Within DFT-HSE06, InGa3As4 (I-42m) (at 1.5 GPa) is found to have a relative change in volume ΔV/V0 of -2.082 %.
Sc2In3Ga2N7 (#107) (at a pressure of 6 GPa) was studied in DFT-r2SCAN, where its relative change in volume ΔV/V0 equals -2.768 %.
HfRu2B2 (#139) (at a pressure of 8 GPa) was studied in DFT-r2SCAN, where its relative change in volume ΔV/V0 equals -2.876 %.
Within DFT-r2SCAN, La3TiAl2O9 (P-3m1) (at 3 GPa) is found to have a relative change in volume ΔV/V0 of -1.356 %.